| Crystal | Symmetry | System | Theory | Remark | Result |
|---|---|---|---|---|---|
| InAl5AsSb5 | P3m1 | at 6 GPa | PBEsol | without LO-TO splitting | highest optical phonon frequency at Γ 391 cm⁻¹ |
| Ni2Pd2SnSi | P4mm | - | r2SCAN | - | cell volume per atom 14.2 A^3/atom |
| MoMnIr2 | P4/mmm | neutral missing molybdenum atom, 32-atom supercell, elemental reference states | PBEsol | doubtful | defect formation enthalpy ΔH_f 2.64 eV |
| Ta6Fe7 mu phase | - | - | r2SCAN | - | largest atomic magnetic moment 2.60 μ_B; volume magnetization μ_0M 0.00 T; magnitude of the spin polarization at the Fermi level 0.00 %; energy change from FM to the most stable non-FM ordering -16 meV per magnetic atom |